LAK predicts that hcp gold has a volume of the unit cell of 38.69 Å³ and a number of atoms in the cell of 2.
r2SCAN gives Ba₄Ir in Fdd2 a volume of the conventional unit cell (40 atoms) of 2070 Å³.
PET-MAD-S 1.6 (machine-learned potential) predicts that Ti₆CuGa₂ in P-62m has a cell volume V (Z = 1) of 145.1 Å³ and a volume per atom of 16.13 Å³.
r2SCAN+rVV10 gives Sc₄GeTe₃ in R3m a unit cell volume (hexagonal axes, 24 atoms) of 580.8 Å³.
r2SCAN gives 15R-zinc sulfide a cell volume V (hexagonal axes) of 587.5 Å³, a number of atoms in the cell of 30 and a volume per atom of 19.58 Å³.
r2SCAN gives SrScAgTe3 in Cmcm a unit cell volume (24 atoms) of 706.1 Å³.
PET-OMat-S (machine-learned potential) gives PtZn₈ in I4/mmm a unit cell volume of 265.5 Å³ and a number of formula units Z of 2.
r2SCAN predicts that Fr₂PdH₆ in Fm-3m has a volume of the conventional unit cell (36 atoms) of 772.2 Å³.
r2SCAN predicts that YSiB in P-6m2 has a cell volume V of 45.24 Å³, a number of atoms in the cell of 3 and a volume per atom of 15.08 Å³.
HSE06 gives Ba2ThS6 in P42/nmc a unit cell volume of 489.6 Å³, a number of formula units Z of 2 and a volume per atom of 27.20 Å³.
SevenNet-l3i5 (machine-learned potential) gives PbZrO₃ (lead zirconate) in Pnma a unit cell volume of 291.5 Å³, a number of formula units Z of 4 and a volume per atom of 14.58 Å³.
r2SCAN+rVV10 gives Nb₂B₃Cl in Cmcm a volume of the unit cell (24 atoms) of 296.9 Å³ and a volume per atom of 12.37 Å³.
HSE06 gives KNaSrNb6Cl18 in R3 a unit-cell volume (hexagonal axes) of 2006 Å³ and a number of atoms in the cell of 81.
vdW-DF3-opt2 predicts that GaZrN₂ in C2/m has a volume of the conventional unit cell (Z = 2) of 91.84 Å³.
HSE06 gives Ge7Si5C2 in R3m a cell volume (hexagonal axes) of 781.8 Å³, a number of formula units Z of 3 and a volume per atom of 18.62 Å³.
SG4 predicts that CuAl in Cmcm has a volume of the conventional unit cell (8 atoms) of 106.8 Å³.